Computed values

compound & space group & method & remark & result \\
\hline
KPt2N (potassium platinum nitride) & P4/mmm, no. 123 & DFT-r2SCAN & the magnetic order is undecided & total magnetic moment per formula unit 0.17 μB \\
MgNiO2 (magnesium nickel oxide) & R-3m, no. 166 & DFT (LDA) & - & total magnetic moment per formula unit 0.00 μB \\
HfCrB4 (hafnium chromium boride) & Pbam, no. 55 & DFT-r2SCAN & the magnetic order is undecided & magnetic moment 1.24 μB per formula unit \\
AcIr4B4 (actinium iridium boride) & P42/n, no. 86 & DFT-r2SCAN & - & total magnetic moment per formula unit 0.00 μB \\